First-principles data

HSE06 gives rhombohedral NiBa3O4 [R-3, No. 148] (remark: with a line 74% as strong at 584 cm⁻¹) a HSE06 Raman shift of the most intense line of 109 cm^-1.
r2SCAN gives ZrRh2Zn [Fm-3m] a closest Rh–Zn contact distance of 2.71 Å and a closest Zr–Rh contact distance of 2.71 Å.